Simulation summary

[r2SCAN+U] triclinic Pu₃CaRb₂O₁₂ (P1̄): energy above the ground-state hull = 38 meV/atom, density = 6.14 g/cm^3
[DFT (r2SCAN)] orthorhombic terbium(III) selenide (Tb₂Se₃) (Pnma) (remark: 4f levels left out): energy above the ground-state hull = 13 meV/atom, density = 7.45 g/cm^3
[r2SCAN+rVV10] RbYBeTe3 (Cmcm): energy above the ground-state hull = 40 meV/atom, cohesive energy E_c = 3.98 eV per atom, density = 4.77 g/cm^3, E_form (SOC) = -1.211 eV per atom
[r2SCAN+rVV10] CsInI4 (P21/c): energy above the ground-state hull = 0.0 meV/atom, cohesive energy E_c = 2.60 eV per atom, density = 4.56 g/cm^3, E_form (SOC) = -1.047 eV per atom
[DFT (r2SCAN)] MgIn2S4 (Fd-3m): energy above the ground-state hull = 0.0 meV/atom, cohesive energy E_c = 3.66 eV per atom, density = 4.03 g/cm^3 [measured: density 4.132 g/cm³ (spinel, X-ray density)]
[r2SCAN+U] trigonal InNiTlF₆ (P312): energy above the ground-state hull = 33 meV/atom, density = 5.24 g/cm^3, E_form (SOC) = -2.425 eV per atom
[DFT (r2SCAN)] monoclinic Ru₃Ba₂O₁₀ (C2/m): energy above the ground-state hull = 61 meV/atom, cohesive energy E_c = 5.09 eV per atom, density = 5.74 g/cm^3
[DFT (r2SCAN)] orthorhombic Lu₂CaO₄ (Cmcm): energy above the ground-state hull = 44 meV/atom, cohesive energy E_c = 6.79 eV per atom, density = 8.08 g/cm^3 [measured: Lu2CaO4 (CaFe2O4 type, Pnma): density 8.09 g/cm³ (single crystal, X-ray diffraction)]
[r2SCAN+U] rhombohedral PuCsBr₆ (R3̄m): energy above the ground-state hull = 96 meV/atom, density = 4.57 g/cm^3
[r2SCAN+rVV10] monoclinic ordered Rb₀.₂₅K₀.₇₅I (P2/c): energy above the ground-state hull = 2 meV/atom, cohesive energy E_c = 2.87 eV per atom, density = 3.32 g/cm^3, E_form (SOC) = -1.682 eV per atom
[r2SCAN+U] monoclinic NiCaGe₂O₆ (C2/c): energy above the ground-state hull = 6 meV/atom, density = 4.79 g/cm^3
[r2SCAN+U] cubic TiFeBa₂O₆ (Fm3̄m): energy above the ground-state hull = 53 meV/atom, density = 6.21 g/cm^3
[r2SCAN+rVV10] monoclinic Ba₂N₂Se (C2/c): energy above the ground-state hull = 45 meV/atom, cohesive energy E_c = 4.72 eV per atom, density = 4.98 g/cm^3
[r2SCAN+U+rVV10] trigonal Mn₂CaK₃Br₉ (P3̄m1): energy above the ground-state hull = 69 meV/atom, density = 3.46 g/cm^3
[DFT (r2SCAN)] triclinic ordered Zr₀.₅Ti₀.₅O₂ (P1): energy above the ground-state hull = 21 meV/atom, cohesive energy E_c = 7.14 eV per atom, density = 5.12 g/cm^3 [measured: Zr0.5Ti0.5O2 (orthorhombic, Pbcn): density 5.15 g/cm³ (theoretical density from unit cell)]
[DFT (r2SCAN)] orthorhombic NpNiSrS₃ (Cmcm): energy above the ground-state hull = 21 meV/atom, cohesive energy E_c = 5.08 eV per atom, density = 6.21 g/cm^3, E_form (SOC) = -1.784 eV per atom